Formula; Method; Average plasma frequency [eV]
Cu2Sb-type MnAlGe; r2SCAN, from the Fermi surface; 3.58
Heusler Rh₂CuSn; r2SCAN, from the Fermi surface; 5.15